{"compound": "potassium thallium oxide KTlO2", "space_group": "R-3m", "method": "GW (G0W0 from r²SCAN)", "computed bandgap energy [eV]": 2.05}
{"compound": "K5AmO5", "space_group": "C2/m", "method": "HSE06", "computed bandgap energy [eV]": 2.63}